Calculated properties

Q: What does r2SCAN+SOC give for Ti5Au [Cmmm]?
A: The volume of the unit cell (12 atoms) is 202.9 Å³.

Task: estimate the r2SCAN result for monoclinic GdW₃(CN)N₄ [Cm, No. 8].
Answer: unit cell volume (20 atoms) 268.6 Å³

Task: estimate the r2SCAN result for Sr6Mg7H26 [C2/m].
Answer: unit cell volume 922.0 Å³ and number of formula units Z 2

Task: estimate the r2SCAN result for tetragonal MnRhH₂ [P4/mmm, No. 123].
Answer: unit cell volume 35.28 Å³ and number of atoms in the cell 4